{"formula": "RuN2", "sg": "No. 58", "xc": "r²SCAN", "remark": "metallic, and in good metals electrons carry most of the heat", "electronic contribution to the thermal conductivity at 300 K (Wiedemann–Franz law) [W/(m K)]": 23, "Pugh's ductility index (B/G)": 1.72, "longitudinal acoustic velocity [km s⁻¹]": 8.32, "transverse elastic wave velocity vt [km s⁻¹]": 4.76, "Debye velocity [km s⁻¹]": 5.29, "T_Debye [K]": 758, "lower limit of lattice thermal conductivity [W/(m K)]": 2.3}
{"formula": "Hf3AlC2 MAX phase", "sg": "P63/mmc", "xc": "r²SCAN", "remark": "metallic, and in good metals electrons carry most of the heat", "electronic contribution to the thermal conductivity at 300 K (Wiedemann–Franz law) [W/(m K)]": 36, "Pugh's ductility index (B/G)": 1.26, "longitudinal acoustic velocity [km s⁻¹]": 5.64, "transverse elastic wave velocity vt [km s⁻¹]": 3.51, "Debye velocity [km s⁻¹]": 3.87, "T_Debye [K]": 464, "lower limit of lattice thermal conductivity [W/(m K)]": 1.1}
{"formula": "Zr2Zn2Sn", "sg": "Cmmm", "xc": "r²SCAN", "remark": "metallic, and in good metals electrons carry most of the heat", "electronic contribution to the thermal conductivity at 300 K (Wiedemann–Franz law) [W/(m K)]": 17, "Pugh's ductility index (B/G)": 1.79, "longitudinal acoustic velocity [km s⁻¹]": 5.08, "transverse elastic wave velocity vt [km s⁻¹]": 2.87, "Debye velocity [km s⁻¹]": 3.20, "T_Debye [K]": 358, "lower limit of lattice thermal conductivity [W/(m K)]": 0.85}